DFT results

Zr-Au-Zn compound Zr3Au4Zn4 (space group Immm) | DFT (r2SCAN) | spectral reflectance R(λ) at 450 nm: 57 % | spectral reflectance R(λ) at 550 nm: 61 % | spectral reflectance R(λ) at 633 nm: 61 % | spectral reflectance R(λ) at 650 nm: 60 %
Co-Ni-Sn compound CoNiSn6 (space group C2/m) | DFT (r2SCAN) | d_NN(Co–Sn): 2.60 angstrom | d_NN(Ni–Sn): 2.61 angstrom
Ba2MgO3 (space group Fddd) | diffusion Monte Carlo on cohesion (with LDA's fixed nodes) | atomisation energy per atom calculated with diffusion QMC: 4.80 eV/atom
La8CuAl2 (space group C2/m) | DFT (r2SCAN) | spectral reflectance R(λ) at 450 nm: 66 % | spectral reflectance R(λ) at 550 nm: 66 % | spectral reflectance R(λ) at 633 nm: 65 % | spectral reflectance R(λ) at 650 nm: 65 %
Cs5KF6 (space group C2/m) | DFT (r2SCAN) | ΔH_f: -2.85 eV/atom
Rh-Ni-Cu-Al compound RhNiCu3Al5 (space group P4mm) | MACE-MPA-0 (machine-learned potential) | compression modulus: 145 GPa
cobalt aluminum germanide CoAlGe (space group Pnma) | optPBE-vdW | N(E) within ~0.4 eV of E_F: 0.530 states/eV per atom
Ga2Al4P3As3 (space group Pm), -1.5% biaxial strain in the (001) plane, other dimensions held | MACE-MPA-0+D3(BJ) (machine-learned potential) | strain energy E_s: 6.647 meV atom⁻¹ | avg. in-plane stress (+ = tension): -3.414 GPa